First-principles data

## AlSiP (R3m, #160)
r2SCAN results
average electron effective mass: 0.35 m₀

## moschelite (HgI)
r²SCAN+rVV10 results
average electron effective mass: 0.21 m₀